With r²SCAN, we obtain for Co4GaMn2Sn (space group R-3m, No. 166) a shear modulus of 94.9 GPa, a Young's modulus of 241 GPa, a Poisson ratio of 0.27, a density of 8.99 g/cm³, a hydrostatic bulk modulus of 175 GPa and a universal anisotropy index of 1.0. Calculations on BiBr6RbSn (space group P312, No. 149) with r2SCAN+rVV10 yield a volume of 39 Å³/atom. With r2SCAN+U+rVV10, we obtain for ferrous chloride (FeCl2) (space group C2/m, No. 12) a hole mass (along a) of 2.8 m_e and a hole mass (along b) of 15 m_e. Calculations on Cl6CuIrRb2 (space group P-3m1, No. 164) with r2SCAN+rVV10 yield a mean Bader charge (Rb) of 0.88 e, a mean Bader charge (Cu) of 0.71 e, a mean Bader charge (Ir) of 0.99 e and a mean Bader charge (Cl) of -0.58 e.